Calculated properties

| Formula | Space group | Functional | Result |
|---|---|---|---|
| FeIrRh6 | #225 | r²SCAN | unscreened Drude plasma energy 6.46 eV; minimum unscreened plasma energy over polarizations 6.14 eV; lowest plasmon energy 8.94 eV; negative of the ratio of the real to the imaginary part of the permittivity at 633 nm 0.94; solar absorptance of an opaque sample 19 %; visible light transmittance of a 10 nm film 10 % |
| F5PdTl2 | #123 | r²SCAN | E_hull 44 meV atom⁻¹; cohesive energy Ec 3.34 eV atom⁻¹; calculated density 6.64 g/cc; formation energy E_f calculated with spin–orbit coupling (SOC) -1.713 eV atom⁻¹ |
| Br2Ca6IN3 | #164 | r²SCAN | E_hull 4 meV atom⁻¹; cohesive energy Ec 4.12 eV atom⁻¹; calculated density 3.72 g/cc; formation energy E_f calculated with spin–orbit coupling (SOC) -1.547 eV atom⁻¹ |
| AgCuInPt | #216 | r²SCAN | closest Cu–Ag contact distance 2.76 Å; closest Pt–Cu contact distance 2.76 Å; closest Pt–In contact distance 2.76 Å |